compound	symmetry	system	method	remark	result
AgZn$_3$F$_8$	No. 8	-	r²SCAN	-	calculated dE_g/d ln V 0.98 eV; volume dependence of the magnetic moment, ∂ln m/∂ln V -0.06
Ba$_2$GdUO$_6$	No. 225	-	r²SCAN+U	-	saturation magnetization 0.55 T
BiZn$_2$O$_2$(PO$_4$)	No. 62	-	r²SCAN	-	conduction-band effective mass 0.91 mₑ
La$_6$Al$_2$O	No. 225	-	MACE-MPA-0 (machine-learned potential)	-	volume 28.3 Å³ per atom
Ba2AuTe2F2	P-4m2	at 300 K	r²SCAN+rVV10	-	50% thermal conductivity accumulation frequency at 100 nm grain size 32 cm^-1; 90% thermal conductivity accumulation frequency at 100 nm grain size 88 cm^-1
body-centered cubic W(110)/AgGaS$_2$(110)	-	-	r²SCAN+rVV10	-	shortest film–substrate distance 2.41 Å; interface dipole 0.63 eV
TmTaO4	P2/c	-	r²SCAN	-	electric field gradient V$_{zz}$ at Ta -30.6 ×10²¹ V/m²; quadrupole asymmetry parameter for tantalum 0.18; Ta quadrupolar coupling constant C$_Q$ (absolute value) 2345 MHz; maximum tantalum nuclear quadrupole resonance (NQR) frequency 501 MHz
Sc$_3$Pd$_2$In	No. 123	-	r²SCAN	-	In quadrupolar coupling constant C$_Q$ (absolute value) 138 MHz; maximum indium nuclear quadrupole resonance (NQR) frequency 23.1 MHz
Cd$_2$TeSe	No. 160	-	r²SCAN+rVV10	-	calculated VBM–CBM gap 0.62 eV
Ca$_2$PdPt$_3$Ga$_4$	No. 115	-	r²SCAN	-	G-modulus 21.0 GPa; Young's modulus E 59.1 GPa; Poisson's ratio 0.41; volumetric mass density 9.35 g cm⁻³; inverse volume compressibility 102 GPa; universal anisotropic index 2.0
LaPtAl$_3$	No. 107	-	r²SCAN	-	net magnetization 0.00 μ_B/atom
CaLaY$_2$	No. 99	-	r²SCAN	-	G-modulus 18.9 GPa; Young's modulus E 46.5 GPa; Poisson's ratio 0.23; volumetric mass density 4.01 g cm⁻³; inverse volume compressibility 28.7 GPa; universal anisotropic index 1.4
Fm-3m NaF(100) on F-43m SiC(110)	-	-	r²SCAN+rVV10 with HSE06 band edges	-	valence-band offset (film minus the substrate) -3.88 eV; conduction-band offset (film minus the substrate) 2.74 eV
Pm-3m ThTe(110) on P63/mmc Ti(0001)	-	-	r²SCAN+rVV10	-	separation work 2.72 J m-2; shortest film–substrate distance 2.77 Å; Φ(film) − Φ(substrate) -2.06 eV
MnFePd$_4$	No. 65	-	r²SCAN	metallic, and in good metals electrons carry most of the heat	B/G ratio 2.74; v$_l$ 4.85 km s⁻¹; shear wave velocity 2.41 km s⁻¹; mean acoustic wave velocity 2.70 km s⁻¹; Θ$_D$ 330 K; minimum lattice thermal conductivity κ$_{min}$ 0.90 W/(m K)
Cd3(C4O4)2(OH)2	C2/m	-	r²SCAN+rVV10 shifted to the HSE06 gap	-	long-wavelength refractive index 1.90; electronic contribution to the dielectric constant 3.61; index of refraction n for 589 nm light 1.97; optical birefringence (λ → ∞) 0.442; birefringence at 589 nm 0.509; Abbe number (ν$_d$) 17